Computed values

Compound; Space group; Functional; Result
CaSbF₅; Pbcm, #57; r2SCAN shifted to the HSE06 gap; "refractive index at 589 nm (along a) 1.64; refractive index at 589 nm (along b) 1.64; refractive index at 589 nm (along c) 1.70"
Cs₂Co₂PaO₆; P2₁/m, #11; r2SCAN+U shifted to the HSE06 gap; "refractive index at 589 nm (at 33° from a) 1.87; refractive index at 589 nm (along b) 2.09; refractive index at 589 nm (at 45° from c) 2.12"
Rb₂HfH₆; Ama2, #40; r2SCAN shifted to the HSE06 gap; "refractive index at 589 nm (along a) 1.99; refractive index at 589 nm (along b) 1.90; refractive index at 589 nm (along c) 1.91"
ZnZr(SO4)3; R3c; r2SCAN shifted to the HSE06 gap; "refractive index at 589 nm (across c) 1.64; refractive index at 589 nm (along c) 1.63"
K₂CdZrSe₄; P2/m, #10; r2SCAN+rVV10 shifted to the HSE06 gap; "refractive index at 589 nm (nearly perpendicular to the ab plane) 2.65; refractive index at 589 nm (along b) 3.22; refractive index at 589 nm (at 3° from a) 3.41"
AgInHfTe₃; Cmcm, #63; r2SCAN+rVV10 shifted to the HSE06 gap; "refractive index at 589 nm (along a) 4.09; refractive index at 589 nm (along b) 4.33; refractive index at 589 nm (along c) 4.86"
TlTm(SO₄)₂; C2/m, #12; r2SCAN shifted to the HSE06 gap; "refractive index at 589 nm (at 7° from a) 1.64; refractive index at 589 nm (along b) 1.64; refractive index at 589 nm (nearly perpendicular to the ab plane) 1.66"
Na₃Ca₂OsO₆; C2/m, #12; r2SCAN shifted to the HSE06 gap; "refractive index at 589 nm (nearly perpendicular to the ab plane) 1.96; refractive index at 589 nm (at 3° from a) 2.01; refractive index at 589 nm (along b) 2.01"